Calculated properties

Task: estimate the PBEsol result for HfSn3O8 (Cm).
Answer: volume of the unit cell (24 atoms) 340.7 Å³ and volume per atom 14.20 Å³

Q: What does LDA give for brizziite (NaSbO3)?
A: The unit cell volume (hexagonal axes, 30 atoms) is 383.0 Å³.

Q: What does PBEsol give for LaPtSn (F-43m)?
A: The cell volume V is 312.6 Å³ and the number of atoms in the cell is 12.

Q: What does HSE06 give for RhPt4Au4 (I4/mmm)?
A: The unit-cell volume (Z = 2) is 287.7 Å³.

Task: estimate the r2SCAN+rVV10 result for K2Sr2NF3 (R-3m).
Answer: cell volume (hexagonal axes) 443.8 Å³, number of atoms in the cell 24 and volume per atom 18.49 Å³

Task: estimate the PBEsol result for In8Al2P8BiSb (Pm).
Answer: unit cell volume 526.5 Å³ and number of atoms in the cell 20

Task: estimate the PBEsol result for WSiC2 (P3m1).
Answer: unit cell volume 183.4 Å³ and number of formula units Z 4

Task: estimate the r2SCAN+rVV10 result for SrCuRuGe2 (I-4m2).
Answer: unit cell volume (10 atoms) 186.6 Å³

Q: What does r2SCAN+rVV10 give for TcCCl7 (P-1)?
A: The cell volume V is 432.0 Å³ and the number of atoms in the cell is 18.

Q: What does r2SCAN give for ordered Si0.5Ge0.5 (Iba2)?
A: The cell volume (16 atoms) is 313.2 Å³.

Q: What does MACE-MPA-0 (machine-learned potential) give for Co3Si2 (R-3m)?
A: The cell volume (hexagonal axes) is 359.3 Å³ and the number of formula units Z is 6.

Task: estimate the r2SCAN result for LaMg3Ge2 (C2/m).
Answer: unit cell volume (Z = 4) 539.3 Å³

Task: estimate the r2SCAN-L result for Ag3ScIn2Te6 (C2).
Answer: volume of the unit cell (24 atoms) 823.2 Å³

Q: What does PBE give for Ta2NbVO10 (Pm)?
A: The conventional cell volume is 192.7 Å³, the number of formula units Z is 1 and the volume per atom is 13.77 Å³.

Q: What does r2SCAN give for Pt6SbS11 (P2/m)?
A: The unit cell volume (Z = 2) is 761.4 Å³.

Q: What does PET-MAD-S 1.6 (machine-learned potential) give for Pb2Be4S3Se3 (P3m1)?
A: The unit cell volume (12 atoms) is 254.9 Å³.

Task: estimate the RPBE result for Sm4GaSbS9 (Aea2).
Answer: conventional cell volume (120 atoms) 2911 Å³

Q: What does r2SCAN give for In2Al (P4/mbm)?
A: The unit cell volume (Z = 2) is 141.4 Å³ and the volume per atom is 23.56 Å³.

Task: estimate the r2SCAN+U result for MnPtAsO6 (C2/c).
Answer: volume of the unit cell (Z = 4) 371.2 Å³ and volume per atom 10.31 Å³

Task: estimate the WC result for TiNb (Pmmn).
Answer: volume of the unit cell 68.96 Å³, number of formula units Z 2 and volume per atom 17.24 Å³

Q: What does PBE+U give for RbFeSiO4 (Pna21)?
A: The unit cell volume is 476.0 Å³, the number of atoms in the cell is 28 and the volume per atom is 17.00 Å³.

Q: What does PET-MAD-S 1.6 (machine-learned potential) give for Zn2GaAl2 (I4/mmm)?
A: The cell volume V (10 atoms) is 176.0 Å³.

Q: What does r2SCAN give for Ag3PO4 (P-43m)?
A: The volume of the unit cell is 114.1 Å³ and the number of formula units Z is 1.

Q: What does rev-vdW-DF2 give for VPtSe3Te (C2/m)?
A: The unit cell volume is 531.7 Å³, the number of formula units Z is 4 and the volume per atom is 22.15 Å³.